YScGa2O6 (R3) | MACE-MPA-0 (machine-learned potential) | volume of the conventional unit cell (hexagonal axes): 349.8 Å³ | number of atoms in the cell: 30
AcScGa2O6 (R-3) | r2SCAN meta-GGA | cell volume (hexagonal axes): 420.9 Å³ | number of atoms in the cell: 30
PdAl2 (Fm-3m) | rev-vdW-DF2 | volume of the conventional unit cell (12 atoms): 207.3 Å³ | volume per atom: 17.28 Å³
Ta4MoC4 (P3m1) | r2SCAN meta-GGA | volume of the unit cell (Z = 1): 106.3 Å³
Ba2InSbO6 (P4/mmm) | r2SCAN meta-GGA | unit cell volume (Z = 1): 144.6 Å³
Ga3AlAs2Sb2 (Pmm2) | SCAN+rVV10 | unit cell volume: 204.7 Å³ | number of atoms in the cell: 8
Sc3Cu3SeS5 (P31m) | r2SCAN meta-GGA | unit-cell volume: 223.3 Å³ | number of atoms in the cell: 12 | volume per atom: 18.61 Å³
KSr2AsO (P4/mmm) | SevenNet-l3i5+D3(BJ) (machine-learned potential) | unit cell volume: 124.3 Å³ | number of formula units Z: 1
Cu12AlAg3 (Immm) | DFT (PBEsol) (remark: doubtful: it relaxed to a cell whose proportions differ from the given one's by over 8%) | unit cell volume (Z = 2): 402.3 Å³
CuSiO3·H2O dioptase | optB88-vdW | cell volume (hexagonal axes): 1459 Å³ | number of formula units Z: 18
antimony arsenide (SbAs) (Pnma) | r²SCAN+rVV10 | cell volume: 218.2 Å³ | number of atoms in the cell: 8
CaPbTi2O6 (P4mm) | DFT (PBE) | unit-cell volume (10 atoms): 134.1 Å³
K2RbScCl6 (Fm-3m) | PET-MAD-S 1.6 (machine-learned potential) | cell volume (40 atoms): 1339 Å³ | volume per atom: 33.47 Å³
InGaB4N6 (Cm) | DFT (PBEsol) | unit cell volume: 233.9 Å³ | number of formula units Z: 2
TaRuN2 (Pmm2) | r2SCAN meta-GGA | cell volume V: 44.32 Å³ | number of atoms in the cell: 4 | volume per atom: 11.08 Å³
NaZnAs (P4/nmm) | r2SCAN meta-GGA | cell volume: 121.0 Å³ | number of formula units Z: 2 | volume per atom: 20.16 Å³
ordered W0.75Mo0.25C (P-6m2) | r2SCAN meta-GGA | unit cell volume (8 atoms): 83.20 Å³ | volume per atom: 10.40 Å³
Y6AsPSb4 (Cmmm) | DFT (PBEsol) | unit-cell volume: 640.6 Å³ | number of atoms in the cell: 24 | volume per atom: 26.69 Å³
Cs4RbCuSb2 (R-3m) | r²SCAN+rVV10 | volume of the conventional unit cell (hexagonal axes): 1023 Å³ | number of formula units Z: 3
Ru4Ni2Al5Ga (I4/mmm) | PET-OMat-S (machine-learned potential) | cell volume: 315.9 Å³ | number of formula units Z: 2 | volume per atom: 13.16 Å³
NiMnF8 (Imm2) | r2SCAN meta-GGA | unit cell volume: 220.0 Å³ | number of atoms in the cell: 20
Cu4Ga4Si7P12Se4 (P1) | HSE06 hybrid DFT | cell volume V: 601.7 Å³ | number of formula units Z: 1 | volume per atom: 19.41 Å³
hcp cadmium metal (P63/mmc) | optB86b-vdW | cell volume (2 atoms): 43.59 Å³ | volume per atom: 21.80 Å³
magnesium polonide (MgPo) (R-3m) | r²SCAN+rVV10 | unit cell volume (hexagonal axes, 18 atoms): 512.1 Å³
AmP (Fm-3m) | r2SCAN meta-GGA | volume of the unit cell (Z = 4): 189.7 Å³ | volume per atom: 23.71 Å³
RbAgTe (P63/mmc) | r2SCAN meta-GGA | cell volume V: 207.2 Å³ | number of formula units Z: 2
Mg2Bi (I4/mmm) | DFT-LDA | unit-cell volume (Z = 2): 147.6 Å³
antifluorite magnesium stannide (Fm-3m) | r2SCAN meta-GGA | conventional cell volume (Z = 4): 307.8 Å³
NiCoF6 (R-3) | r²SCAN+U | volume of the unit cell (hexagonal axes, Z = 3): 262.6 Å³
CoNiSi4 (P4/mmm) | PET-OMat-S (machine-learned potential) | volume of the unit cell: 77.66 Å³ | number of formula units Z: 1 | volume per atom: 12.94 Å³
barium triselenide (BaSe3) (P-421m) | r²SCAN+rVV10 | unit cell volume: 225.4 Å³ | number of formula units Z: 2
Ge2In2S5 (P-3m1) | r²SCAN+rVV10 | unit cell volume: 197.9 Å³ | number of atoms in the cell: 9 | volume per atom: 21.99 Å³